First-principles data

* cubic AlSb(110) covered by fluorite-type PtIn$_{2}$(110): r2SCAN+rVV10 (remark: this method failed a lab check: work of separation) work of interfacial separation 1.45 J/m^2
* face-centered cubic Au(100) covered by TiSi$_{2}$(111) (Fddd), lattice match 2: r2SCAN+rVV10 work of interfacial separation 2.35 J/m^2, shortest interatomic distance across the interface 2.39 angstrom, contact potential across the interface -0.577 eV
* cubic ZnS(110) covered by spinel Ag$_{2}$MoO$_{4}$(110): r2SCAN+rVV10 work of interfacial separation 0.82 J/m^2, shortest interatomic distance across the interface 1.98 angstrom, interface dipole potential -0.41 eV
* orthorhombic NiSi(001) covered by cubic Cu$_{3}$Au(100): r2SCAN+rVV10 work of interfacial separation 3.37 J/m^2, shortest interatomic distance across the interface 2.25 angstrom, contact potential across the interface -0.0821 eV